rhombohedral NiLa4BaSe4 (space group R-3m) by r2SCAN+rVV10 => unit cell volume (hexagonal axes) 1750 Å³, number of atoms in the cell 60
tetragonal OsRbCsO4 (space group I-4) by OFR2 => volume of the conventional unit cell 361.6 Å³, number of atoms in the cell 14
Pd4Ag (space group R-3m) by PET-OMat-S (machine-learned potential) => unit-cell volume (hexagonal axes) 236.1 Å³, number of formula units Z 3
tetragonal LiOH (space group P4/nmm) by PBE+D3 => unit-cell volume (6 atoms) 50.52 Å³
orthorhombic AgPtIr2Mo4 (space group Pmm2) by SevenNet-0 (machine-learned potential) => cell volume V (8 atoms) 123.9 Å³
orthorhombic TaHfNbC3 (space group Imm2) by DFT (PBEsol) => volume of the conventional unit cell (12 atoms) 136.1 Å³, volume per atom 11.34 Å³
hexagonal AlBNSb (space group P-6m2) by DFT (LDA) => cell volume V 76.18 Å³, number of atoms in the cell 4, volume per atom 19.05 Å³
monoclinic Sb2RuFeO6 (space group Cm) by MACE-MPA-0 (machine-learned potential) (remark: doubtful: it relaxed to a cell whose proportions differ from the given one's by over 8%) => unit cell volume 291.3 Å³, number of formula units Z 2, volume per atom 14.56 Å³
tetragonal ordered Al0.5Ga0.5As (space group P4/mmm) by DFT (LDA) => unit cell volume 72.22 Å³, number of atoms in the cell 4
Cs2SnI6 (space group Fm-3m) by DFT (PBE) => unit cell volume 1745 Å³, number of formula units Z 4, volume per atom 48.47 Å³
orthorhombic Au3Ba6Sb2As (space group Immm) by DFT (PBEsol) => cell volume V (Z = 2) 770.5 Å³, volume per atom 32.10 Å³
monoclinic Zn2Na2O3 (space group P2_1/c) by DFT (r2SCAN) => unit-cell volume 177.7 Å³, number of atoms in the cell 14, volume per atom 12.69 Å³
monoclinic Rh6Os3Nb2Ta (space group C2/m) by hybrid DFT (HSE06) => unit-cell volume (Z = 2) 344.9 Å³, volume per atom 14.37 Å³
trigonal AlInPAs (space group P3m1) by DFT (PBE) => volume of the unit cell (4 atoms) 99.29 Å³
tetragonal CrLi3O4Cl (space group P4/nmm) by DFT (r2SCAN) => unit cell volume 215.3 Å³, number of atoms in the cell 18
Nb3GaSi (space group Cmmm) by DFT (r2SCAN) => unit cell volume (Z = 4) 326.0 Å³
cubic CdMg (space group Pm-3m) by r2SCAN+rVV10 => volume of the conventional unit cell 41.28 Å³, number of formula units Z 1, volume per atom 20.64 Å³
Nb6AlAu (space group Pm-3) by DFT (LDA) => unit cell volume (Z = 1) 136.5 Å³
BaCaBi (space group P4/nmm) by hybrid DFT (HSE06) => cell volume V 239.3 Å³, number of formula units Z 2
cubic Ta2BiNaO6 (space group Fm-3m) by MACE-MPA-0 (machine-learned potential) => cell volume 523.4 Å³, number of formula units Z 4, volume per atom 13.09 Å³
Ti2PdNiZn2In2 (space group P-4m2) by DFT (r2SCAN) => cell volume V (8 atoms) 125.6 Å³
tetragonal Al7N2P5 (space group I-4m2) by DFT (PBEsol) => conventional cell volume (Z = 2) 474.4 Å³
rhombohedral SnZnCl6 (space group R-3) by SevenNet-l3i5 (machine-learned potential) => unit-cell volume (hexagonal axes, 24 atoms) 573.5 Å³, volume per atom 23.90 Å³
Mg2ZrSe4 (space group Cmmm) by DFT (r2SCAN) => unit-cell volume (14 atoms) 329.3 Å³
trigonal PtB (space group P-3m1) by DFT (r2SCAN) => volume of the unit cell (4 atoms) 46.45 Å³
La3Cu2Ge4 (space group C2/m) by DFT (PBEsol) => volume of the conventional unit cell (Z = 2) 389.8 Å³
tetragonal ZnAg2GeS4 (space group I-42m) by DFT (r2SCAN) => unit cell volume (Z = 2) 343.0 Å³, volume per atom 21.44 Å³
tetragonal FeLaGe3 (space group I4mm) by optB88-vdW => unit cell volume 198.3 Å³, number of atoms in the cell 10
monoclinic NiRhHgMg3 (space group C2) by DFT (r2SCAN) => unit cell volume (12 atoms) 215.0 Å³
ReMo3SSe7 (space group P3m1) by PBE+D3(BJ) => volume of the conventional unit cell (Z = 1) 230.0 Å³
AlNi2Cu5 (space group C2/m) by DFT (PBEsol) => cell volume V (16 atoms) 181.2 Å³
monoclinic Al2B2P2O11 (space group Cm) by DFT (PBE) => volume of the unit cell 751.1 Å³, number of atoms in the cell 34